DFT results

crystal; space group; method; result
Ta2Ti2GeSi; P4mm; HSE06 hybrid DFT; "cell volume V 94.59 Å³; number of atoms in the cell 6"
Bi2O2Te (bismuth oxytelluride); I4/mmm; HSE06 hybrid DFT; "cell volume V 200.8 Å³; number of formula units Z 2; volume per atom 20.08 Å³"
Sc3SiB5; Cmcm; r2SCAN meta-GGA; "cell volume V 397.1 Å³; number of atoms in the cell 36"
Cs2Ni3Se4; Ibam; r2SCAN meta-GGA; "cell volume V 937.8 Å³; number of atoms in the cell 36"
GeSi7C8; P3m1; SevenNet-0 (machine-learned potential); "cell volume V 171.4 Å³; number of atoms in the cell 16"
Li2TaSbO6; R3; PET-OMAD-S (machine-learned potential); "cell volume V (hexagonal axes) 313.7 Å³; number of atoms in the cell 30"
BaSrTi2O6 (BST50); P4mm; SevenNet-l3i5 (machine-learned potential); cell volume V (10 atoms) 129.0 Å³
orthorhombic dicalcium germanide; -; r2SCAN meta-GGA; "cell volume V 333.5 Å³; number of atoms in the cell 12"
MnFe2Co9; P4/mmm; DFT (PBE); "cell volume V 133.4 Å³; number of formula units Z 1"
Sc8ThGe2S8; C2; r2SCAN meta-GGA; cell volume V (38 atoms) 766.5 Å³
MgSiPAs; Cc; rMS-RPBEl; cell volume V (Z = 4) 361.1 Å³
Sr2FeNbO6; P4/mmm; DFT (PBEsol); cell volume V (10 atoms) 121.5 Å³
MnTiNbN2; P4/nmm; r2SCAN meta-GGA; cell volume V (10 atoms) 107.8 Å³
CdHg2S3; I-4m2; PET-OMAD-S (machine-learned potential); "cell volume V (12 atoms) 301.4 Å³; volume per atom 25.12 Å³"
Co2NiAl3; P4/mmm; r2SCAN meta-GGA; "cell volume V 68.89 Å³; number of atoms in the cell 6; volume per atom 11.48 Å³"
Cu3Au-type Nb3Si; -; DFT (PBE); "cell volume V 67.83 Å³; number of atoms in the cell 4"
La3ScO6; Cm; BLYP+D3(BJ)-ATM; "cell volume V 319.8 Å³; number of atoms in the cell 20"
L12 AgCu3; Pm-3m; LAK; "cell volume V 55.80 Å³; number of atoms in the cell 4"
PuHCl; R-3m; r2SCAN+rVV10; "cell volume V (hexagonal axes) 358.9 Å³; number of atoms in the cell 18"
Mo2AlC; P-6m2; r2SCAN meta-GGA; "cell volume V 52.28 Å³; number of formula units Z 1"
B1 rubidium fluoride; -; r2SCAN meta-GGA; cell volume V (Z = 4) 181.4 Å³
RbLuCdSe3; Cmcm; r2SCAN+rVV10; cell volume V (Z = 4) 687.6 Å³
Sr4GeSeBr2; P2/m; DFT-LDA; "cell volume V (8 atoms) 247.7 Å³; volume per atom 30.96 Å³"
V10CoNi; C2/m; r2SCAN+rVV10; "cell volume V 300.9 Å³; number of atoms in the cell 24"